Simulation summary

1. Na2W2O7 (Cmce), O vacancy: r²SCAN, against HSE06's band edges donor CTL below the CB minimum 1.19 eV, depth of the defect's deepest level from the nearer band edge 1.91 eV
2. CrNb$_4$Si$_3$ (No. 140): r²SCAN mean on-site interatomic force constant (IFC) for Nb 216 N/m, mean on-site interatomic force constant (IFC) for Cr 158 N/m, mean on-site interatomic force constant (IFC) for Si 192 N/m